Computed values

NH4Cl (ammonium chloride) (P-43m) by PBE => density 1.52 g/cm^3, energy relative to competing phases 11 meV atom⁻¹, cohesion energy 3.24 eV per atom; vs experimental value: NH4Cl (solid, Pm-3m): density 1.53 g/cm³ (298 K), cohesive energy 1779.4 kJ/mol (298 K)
LaSb (lanthanum monoantimonide) (P4/mmm) by PBE => density 7.12 g/cm^3, energy relative to competing phases 228 meV atom⁻¹, cohesion energy 4.51 eV per atom, total density of states (TDOS) at E_F 0.43 per eV per atom; vs experimental value: LaSb (Fm-3m): cohesive energy 913 kJ/mol (heats of formation)
intermetallic Mg3CoNi2 (Fd-3m) by r2SCAN => density 4.59 g/cm^3, energy relative to competing phases 30 meV atom⁻¹, cohesion energy 3.27 eV per atom, total density of states (TDOS) at E_F 0.53 per eV per atom
lanthanum gold zinc germanide (LaAu2ZnGe) (I4mm) by r2SCAN => density 10.79 g/cm^3, energy relative to competing phases 32 meV atom⁻¹, cohesion energy 3.87 eV per atom, total density of states (TDOS) at E_F 0.36 per eV per atom